First-principles data

## tetragonal Sr2HCl2F [P4/nmm]
DFT (r2SCAN) results
unit-cell volume (12 atoms): 236.3 Å³

## tetragonal GaRhWO6 [P42nm]
r2SCANh results
cell volume (18 atoms): 188.8 Å³

## beta-InSe [P63/mmc]
PBE+D3(BJ) results
unit cell volume (8 atoms): 233.9 Å³

## triclinic Ca16TiSi7O32 [P1]
DFT (r2SCAN) results
volume of the conventional unit cell: 695.5 Å³
number of atoms in the cell: 56

## tetragonal Cd2HgTe3 [I-4m2]
Stillinger-Weber (force field) results
volume of the conventional unit cell: 406.6 Å³
number of formula units Z: 2
volume per atom: 33.89 Å³

## orthorhombic CaAg2 [Imma]
DFT (r2SCAN) results
unit-cell volume: 276.1 Å³
number of atoms in the cell: 12
volume per atom: 23.01 Å³

## CsLuInF7 [Amm2]
DFT (r2SCAN) results
cell volume (Z = 2): 327.1 Å³

## monoclinic KH2AsO4 (KDA) [Cc]
r2SCAN+rVV10 results
unit-cell volume: 405.1 Å³
number of formula units Z: 4
volume per atom: 12.66 Å³

## tetragonal BaHfRuAs2 [I-4m2]
DFT (r2SCAN) results
conventional cell volume (10 atoms): 232.2 Å³
volume per atom: 23.22 Å³

## Sr2CuO2F2 [I4/mmm]
DFT (r2SCAN) results
unit cell volume (Z = 2): 200.6 Å³

## 2H-copper gallium oxide [P63/mmc]
DFT (r2SCAN) results
unit cell volume: 87.09 Å³
number of formula units Z: 2

## RbNaAl2H4 [P21/m]
DFT (r2SCAN) results
cell volume V: 298.6 Å³
number of formula units Z: 2

## tetragonal La2Au3Zn4Al [P-4m2]
DFT (r2SCAN) results
unit cell volume: 204.3 Å³
number of atoms in the cell: 10
volume per atom: 20.43 Å³

## hexagonal La2BiI [P63/mmc]
DFT-PBE results
volume of the unit cell: 293.1 Å³
number of formula units Z: 2

## tetragonal Hg2SeTe [P-4m2]
PET-OMat-S+D3(BJ) (machine-learned potential) results
unit cell volume: 129.2 Å³
number of formula units Z: 1

## cubic LaY3Po4 [Pm-3m]
HISS results
conventional cell volume (8 atoms): 261.7 Å³